r2SCAN+SOC run on GaAl2BP4 [Pm] finished: cell volume = 144.4 Å³, number of formula units Z = 1
MEAM (force field) run on Mn2Fe3Ni3 [R-3m] finished: cell volume (hexagonal axes) = 280.2 Å³, number of atoms in the cell = 24
AM05 run on Li2MgGeTe4 [I-4] finished: cell volume (16 atoms) = 504.0 Å³
vdW-DF run on Ag3LiS2 [Ibam] finished: cell volume (24 atoms) = 568.3 Å³
r2SCAN+D3(BJ) run on ordered Ga0.875Al0.125Te0.375Se0.625 [P3m1] finished: cell volume (16 atoms) = 427.0 Å³
PET-OMat-S (machine-learned potential) run on YInSc2Ga2N6 [Cm] finished: cell volume = 308.7 Å³, number of formula units Z = 2
r2SCAN run on Sc3Mg2In [P-3m1] finished: cell volume (6 atoms) = 136.1 Å³
PET-MAD-S 1.6 (machine-learned potential) run on PbFCl-type LaSF finished: cell volume (6 atoms) = 114.7 Å³, volume per atom = 19.12 Å³
r2SCAN+rVV10 run on Rb2SnI [I-42m] finished: cell volume (Z = 8) = 1616 Å³, volume per atom = 50.50 Å³
r2SCAN run on Li5AlCl8 [Cmmm] finished: cell volume (Z = 2) = 530.0 Å³
r2SCANh run on CaMn4O8 [C2/m] finished: cell volume = 333.1 Å³, number of atoms in the cell = 26
PBEsol run on K2CdSnS4 [I-4] finished: cell volume = 450.8 Å³, number of atoms in the cell = 16, volume per atom = 28.17 Å³